Calculated properties

monoclinic Na₂CuZrO₄ (C2/m, monoclinic) was studied in derived from displacements and Berry phases for the dielectric response (r2SCAN+U), where its lowest polar transverse optical phonon frequency ω_TO equals 131 1/cm.